Calculated properties

crystal & symmetry & theory & result \\
\hline
In6P5As & Pm & GFN1-xTB (tight binding) & cell volume 322.2 Å³; number of formula units Z 1 \\
monoclinic Zr$_4$Fe$_2$Pt$_2$SbAs$_3$ & C2 & HSE & cell volume 438.0 Å³; number of atoms in the cell 24 \\
chalcopyrite MgSiP$_2$ & - & LDA & cell volume 324.9 Å³; number of formula units Z 4 \\
Mg2YSbO6 & R3 & r²SCAN & cell volume (hexagonal axes) 349.4 Å³; number of atoms in the cell 30 \\
Ca2CuO2Cl2 & I4/mmm & GGA-PBEsol & cell volume (14 atoms) 217.8 Å³; volume per atom 15.56 Å³ \\
BeTe & F-43m & r2SCAN+SOC & cell volume 181.7 Å³; number of formula units Z 4 \\
ZrNbMoN3 & P-3m1 & SevenNet-l3i5 (machine-learned potential) & cell volume 131.9 Å³; number of formula units Z 2 \\
rhombohedral Sc$_2$CoCrO$_6$ & R$\bar{3}$ & SevenNet-l3i5 (machine-learned potential) & cell volume (hexagonal axes, 30 atoms) 318.7 Å³; volume per atom 10.62 Å³ \\
DyCuS2 & R-3m & r²SCAN & cell volume (hexagonal axes) 303.5 Å³; number of formula units Z 3 \\
K2PtI6 & Fm-3m & AM05 & cell volume (Z = 4) 1423 Å³ \\
tetragonal Ti$_4$ZrCu & P4/mmm & r2SCAN+SOC & cell volume (6 atoms) 103.4 Å³; volume per atom 17.24 Å³ \\
hexagonal Ir$_2$GaSb & P$\bar{6}$m2 & PET-MAD-S 1.6 (machine-learned potential) & cell volume 71.64 Å³; number of formula units Z 1; volume per atom 17.91 Å³ \\
C20H8N2S4 & P21/c & HSE06+D3 & cell volume 816.2 Å³; number of formula units Z 2 \\
rhombohedral Sr$_3$Lu$_4$O$_9$ & R32 & r²SCAN & cell volume (hexagonal axes, Z = 3) 734.9 Å³ \\
BiGaO3 & P4mm & r²SCAN & cell volume (Z = 1) 64.10 Å³ \\
orthorhombic Sn$_2$Te$_2$Se & Pnma & r2SCAN+rVV10 & cell volume (Z = 4) 607.8 Å³ \\
6H-PbI$_2$ & - & PBE+D3(BJ) & cell volume 377.3 Å³; number of formula units Z 3 \\
tetragonal In$_3$Ge & I4/mmm & GGA-PBEsol & cell volume (8 atoms) 189.0 Å³ \\
trigonal CsLiZnF$_6$ & P312 & HSE & cell volume 152.9 Å³; number of atoms in the cell 9 \\
PbHfO3 & Ima2 & PBEsol+U & cell volume 300.8 Å³; number of formula units Z 4 \\
L10 PdAu & - & LDA & cell volume 30.53 Å³; number of formula units Z 1 \\
hexagonal CuAg$_3$ & P$\bar{6}$m2 & PET-OMat-S (machine-learned potential) & cell volume (4 atoms) 65.76 Å³ \\
monoclinic Au$_8$Ag$_2$InSn & C2/m & N12 & cell volume (24 atoms) 433.5 Å³ \\
Sc2NCl & P63/mmc & r2SCAN+rVV10 & cell volume (Z = 2) 116.7 Å³ \\
hexagonal SrPt$_9$Sb$_2$P$_3$ & P6$_3$/mmc & r²SCAN & cell volume 566.1 Å³; number of atoms in the cell 30; volume per atom 18.87 Å³ \\
orthorhombic PdAu$_5$Cu$_4$ & Cmmm & r²SCAN & cell volume (Z = 2) 297.4 Å³; volume per atom 14.87 Å³ \\
tetragonal BeZnSi$_2$Bi$_4$ & I$\bar{4}$ & HSE & cell volume (16 atoms) 456.9 Å³ \\
tetragonal Ta$_3$Nb$_4$ & I4/mmm & GGA-PBEsol & cell volume (14 atoms) 246.3 Å³ \\
tetragonal KBaSc$_2$O$_6$ & P4/mmm & r²SCAN & cell volume (10 atoms) 144.8 Å³ \\
tetragonal La$_2$FeAlO$_6$ & P4/mmm & CHGNet 0.3.0 (machine-learned potential) & cell volume 116.7 Å³; number of formula units Z 1 \\
SnAg$_2$BeS$_4$ & I$\bar{4}$ & PET-OMat-S (machine-learned potential) & cell volume 345.7 Å³; number of formula units Z 2 \\
monoclinic Ni$_4$Zn$_3$B$_2$ & C2/m & r²SCAN & cell volume (Z = 4) 375.8 Å³ \\